In2 S1 Sc2 Se5 [#8] by rVV10 → unit cell volume (20 atoms) 537.3 Å³
TiIrGe [P-6m2] by SevenNet-l3i5 (machine-learned potential) → unit cell volume (Z = 1) 46.46 Å³
CsCuS4 [P212121] by r2SCAN+rVV10 → unit cell volume 611.3 Å³, number of atoms in the cell 24, volume per atom 25.47 Å³
Au4 Ba2 In1 Sn3 [#115] by r²SCAN → unit cell volume 262.7 Å³, number of atoms in the cell 10
Ba2BO3Br [P321] by SevenNet-0 (machine-learned potential) → unit cell volume (Z = 1) 177.7 Å³
B2 Ba1 Bi2 S8 Sr1 [#8] by GGA-PBEsol → unit cell volume 642.6 Å³, number of formula units Z 2, volume per atom 22.95 Å³
Ca3AlP3 [Cmce] by r²SCAN → unit cell volume (56 atoms) 1310 Å³
Bi1 Cu1 Yb1 [#186] by r²SCAN → unit cell volume 138.7 Å³, number of formula units Z 2, volume per atom 23.12 Å³
PbReO3 [Imma] by r²SCAN → unit cell volume (Z = 4) 254.8 Å³, volume per atom 12.74 Å³
Pt1 S1 Te1 [#187] by PBE+D3(BJ) → unit cell volume (Z = 2) 123.7 Å³
Ge2 Mg1 Pd1 Sr1 [#119] by GGA-PBEsol → unit cell volume 203.1 Å³, number of formula units Z 2, volume per atom 20.31 Å³
Cs2MnS2 [Ibam] by MACE-MPA-0 (machine-learned potential) → unit cell volume 683.2 Å³, number of atoms in the cell 20
wurtz-stannite Ag₂CdGeS₄ by r²SCAN → unit cell volume (16 atoms) 367.8 Å³
RuIr3O8 [Immm] by GGA-PBEsol → unit cell volume 252.7 Å³, number of formula units Z 2, volume per atom 10.53 Å³
ordered LaBr₀.₅Cl₂.₅ [#6] by r2SCAN+rVV10 → unit cell volume (8 atoms) 216.5 Å³
HfSn2O6 [P-31m] by HSE → unit cell volume (Z = 1) 108.5 Å³